CuGa$_3$As$_2$Te$_2$ (space group P$\bar{4}$m2, #115) by DFT-LDA => unit cell volume (Z = 1) 192.3 Å³, volume per atom 24.04 Å³
SrPt$_3$P (space group I4mm, #107) by r²SCAN+SOC => unit cell volume 182.3 Å³, number of atoms in the cell 10, volume per atom 18.23 Å³
AlBN$_2$ (space group P$\bar{6}$m2, #187) by DFT-LDA => unit cell volume (Z = 1) 45.39 Å³, volume per atom 11.35 Å³
Li$_5$UO$_6$ (space group C2/m, #12) by r²SCAN => unit cell volume (Z = 2) 229.7 Å³
Ba$_4$Cd$_2$BiAs$_3$ (space group Cm, #8) by MACE-MPA-0 (machine-learned potential) => unit cell volume (Z = 2) 709.8 Å³, volume per atom 35.49 Å³
AlIn$_2$N$_2$P (space group P3m1, #156) by GGA-PBEsol => unit cell volume 98.71 Å³, number of atoms in the cell 6
Te$_{15}$SeO$_{48}$ (space group R$\bar{3}$, #148) by r²SCANh => unit cell volume (hexagonal axes, Z = 3) 2162 Å³
Ag$_4$Ta$_7$(AsF$_6$)F$_{42}$ (space group P1, #1) by r²SCAN+D4 => unit cell volume 857.4 Å³, number of formula units Z 1
Sc2SiTe5 (space group P-1) by r²SCAN+rVV10 => unit cell volume (48 atoms) 1463 Å³
La2AgAl7 (space group P4mm) by vdW-DF-C09 => unit cell volume 209.4 Å³, number of atoms in the cell 10
Pt$_2$B (space group Pnnm, #58) by r²SCAN => unit cell volume 78.53 Å³, number of formula units Z 2, volume per atom 13.09 Å³
AgPbCl$_3$ (space group R3c, #161) by r²SCAN+rVV10 => unit cell volume (hexagonal axes, 30 atoms) 812.1 Å³